Computed values

formula; theory; remark; static dielectric constant
ZnO-HfO₂ glass (molar ratio 75:25); r2SCAN meta-GGA; a learned potential made the glass; 15.339
Ge₄₀S₂₄Se₂₃As₁₃ glass; r2SCAN meta-GGA; a learned potential made the glass; 13.507
Se₃₉Si₂₉Ge₂₁Te₁₁ glass; r2SCAN meta-GGA; a learned potential made the glass; 11.086
amorphous Hf72La17Ti11 oxide; r2SCAN meta-GGA; a learned potential made the glass; 21.924
SiO₂-GeO₂-CaO glass (molar ratio 66:24:10); r2SCAN meta-GGA; a learned potential made the glass; 5.01
Se₃₇Ge₃₆Te₂₇ glass; r2SCAN meta-GGA; a learned potential made the glass; 15.865
H₅₀C₃₅Si₈O₇ glass (density 1.895 g/cm³); r2SCAN meta-GGA; a learned potential made the glass; 4.43